DFT results

Q: What does PET-OMAD-S (machine-learned potential) give for tetragonal ordered AlP$_{0.5}$Sb$_{0.5}$ (P4/mmm, no. 123)?
A: The unit cell volume is 78.48 Å³ and the number of atoms in the cell is 4.

Task: estimate the r²SCAN result for monoclinic Fe$_2$GaB$_2$ (P2/m, no. 10).
Answer: cell volume (5 atoms) 45.70 Å³

Task: estimate the PET-OMAD-S (machine-learned potential) result for hexagonal gallium phosphide (P-6m2, no. 187).
Answer: unit cell volume 34.20 Å³ and number of formula units Z 1

Q: What does PET-MAD (a learned potential that was trained on r²SCAN), at its own relaxed structure and not DFT's give for A15 Mo$_3$Ga?
A: The unit cell volume is 121.0 Å³ and the number of atoms in the cell is 8.

Task: estimate the r²SCAN result for tetragonal lithium aluminum hydride (I4$_1$/a, no. 88).
Answer: unit cell volume (Z = 4) 214.3 Å³

Task: estimate the r²SCAN result for tetragonal lead tetrafluoride (I-42m, no. 121).
Answer: cell volume (10 atoms) 120.0 Å³ and volume per atom 12.00 Å³

Q: What does r²SCAN+rVV10 give for trigonal silicon diarsenide (P-3m1, no. 164)?
A: The conventional cell volume is 54.48 Å³ and the number of atoms in the cell is 3.

Task: estimate the r²SCAN result for monoclinic Ni$_2$Rh (C2/c, no. 15).
Answer: volume of the unit cell (Z = 4) 142.0 Å³

Q: What does PBEsol give for In₄Ga₄SeSTe₆ (Pm, no. 6)?
A: The volume of the conventional unit cell is 403.6 Å³ and the number of formula units Z is 1.

Task: estimate the r²SCAN+D3(BJ) result for cubic boron phosphide.
Answer: volume of the conventional unit cell 92.30 Å³, number of atoms in the cell 8 and volume per atom 11.54 Å³

Task: estimate the PBEsol result for rhombohedral Ti$_3$Mo$_3$Co$_7$ (R3m, no. 160).
Answer: volume of the conventional unit cell (hexagonal axes) 477.7 Å³ and number of atoms in the cell 39

Task: estimate the r²SCAN result for orthorhombic Ca$_3$Cd$_2$Ga$_9$ (Immm, no. 71).
Answer: volume of the unit cell (Z = 2) 570.6 Å³ and volume per atom 20.38 Å³

Task: estimate the rev-vdW-DF2 result for rhombohedral germanium monohydride (R-3m, no. 166).
Answer: cell volume V (hexagonal axes, Z = 6) 204.8 Å³

Task: estimate the PBEsol+D3(BJ) result for orthorhombic ordered CdS$_{0.75}$Te$_{0.25}$ (Pmn2$_1$, no. 31).
Answer: volume of the conventional unit cell 422.1 Å³, number of atoms in the cell 16 and volume per atom 26.38 Å³

Task: estimate the r²SCAN+D3(BJ) result for trigonal TiNb$_3$S$_4$Se$_4$ (P3m1, no. 156).
Answer: cell volume V (Z = 1) 251.5 Å³

Task: estimate the r²SCAN result for MnP-type NiSi (Pnma).
Answer: volume of the conventional unit cell (8 atoms) 95.12 Å³

Q: What does LDA give for β-NaFeO2-type magnesium silicon nitride?
A: The unit cell volume is 166.4 Å³, the number of atoms in the cell is 16 and the volume per atom is 10.40 Å³.

Q: What does r²SCAN give for rhombohedral GaSiSe (R-3m, no. 166)?
A: The cell volume (hexagonal axes, 18 atoms) is 430.7 Å³ and the volume per atom is 23.93 Å³.

Q: What does r²SCAN give for tetragonal Ti$_4$N$_5$ (I4/m, no. 87)?
A: The cell volume is 183.1 Å³, the number of atoms in the cell is 18 and the volume per atom is 10.17 Å³.

Task: estimate the r²SCAN result for B2 rhodium aluminide (Pm-3m, no. 221).
Answer: volume of the unit cell (2 atoms) 26.40 Å³

Task: estimate the MACE-MPA-0+D3(BJ) (machine-learned potential) result for rhombohedral potassium trichloride (R-3m, no. 166).
Answer: conventional cell volume (hexagonal axes) 491.1 Å³ and number of atoms in the cell 12

Task: estimate the r²SCAN+rVV10 result for orthorhombic Ag$_3$GeS$_3$Cl (Cmc2$_1$, no. 36).
Answer: volume of the unit cell 707.5 Å³, number of atoms in the cell 32 and volume per atom 22.11 Å³

Q: What does PBEsol give for tetragonal ZrTiPd (P4/nmm, no. 129)?
A: The cell volume V (Z = 2) is 104.9 Å³.

Task: estimate the PBE+D4 result for rock salt silver chloride (Fm-3m, no. 225).
Answer: cell volume 170.2 Å³, number of formula units Z 4 and volume per atom 21.27 Å³

Q: What does HSE06 give for monoclinic CdZnSi$_2$Sb$_2$P$_2$ (C2, no. 5)?
A: The unit cell volume is 387.9 Å³ and the number of formula units Z is 2.

Task: estimate the optPBE-vdW result for tetragonal CaMgGa$_2$Al (I-4m2, no. 119).
Answer: unit cell volume (Z = 2) 213.7 Å³

Task: estimate the r²SCAN result for hexagonal BeSc$_3$C$_2$F$_3$ (P6$_3$mc, no. 186).
Answer: volume of the conventional unit cell (Z = 2) 209.0 Å³ and volume per atom 11.61 Å³

Task: estimate the r²SCAN+rVV10 result for monoclinic NaTlCuI$_3$ (P2$_1$/m, no. 11).
Answer: unit cell volume 403.8 Å³ and number of atoms in the cell 12

Task: estimate the PET-OMat-S+D3(BJ) (machine-learned potential) result for NaGaGeSeS3 (P1).
Answer: conventional cell volume 170.9 Å³, number of atoms in the cell 7 and volume per atom 24.41 Å³

Q: What does PET-OMat-S (machine-learned potential) give for tetragonal barium metatantalate (P4/mmm, no. 123)?
A: The volume of the unit cell is 130.7 Å³ and the number of formula units Z is 1.

Q: What does rigid-ion Morse (force field) give for Zn2SiO4-III (Pnma)?
A: The cell volume (Z = 4) is 339.8 Å³.

Task: estimate the r²SCAN+rVV10 result for Tl2SnAs2Se6 (P-3).
Answer: unit cell volume 311.0 Å³ and number of formula units Z 1